{"compound": "La2O6RuV", "space_group": "#123", "method": "PBE", "unit cell volume [Å³]": 122.8, "number of atoms in the cell": 10}
{"compound": "CuGaSSe", "space_group": "#9", "method": "PBEsol", "unit cell volume (16 atoms) [Å³]": 321.3}
{"compound": "AgZr2", "space_group": "#139", "method": "LDA", "conventional cell volume [Å³]": 120.1, "number of formula units Z": 2}
{"compound": "Au7Si", "space_group": "#225", "method": "PBEsol", "cell volume [Å³]": 546.4, "number of formula units Z": 4, "volume per atom [Å³]": 17.07}
{"compound": "BCNiSc", "space_group": "#129", "method": "PBEsol", "unit cell volume [Å³]": 83.36, "number of atoms in the cell": 8, "volume per atom [Å³]": 10.42}
{"compound": "tungsten trisulfide", "space_group": "#74", "method": "HISS", "unit cell volume [Å³]": 301.0, "number of atoms in the cell": 16, "volume per atom [Å³]": 18.81}
{"compound": "Mo3Ti", "space_group": "#225", "method": "r2SCAN", "volume of the conventional unit cell [Å³]": 249.0, "number of formula units Z": 4, "volume per atom [Å³]": 15.56}
{"compound": "OsP2Pd6Pt9", "space_group": "#12", "method": "r2SCAN", "unit cell volume [Å³]": 535.3, "number of atoms in the cell": 36}